derived from the RPA on formation and cohesion (on PBEsol's orbitals) predicts that CaBeVN3 [P21] has a formation energy per N atom by the RPA of -2.07 eV.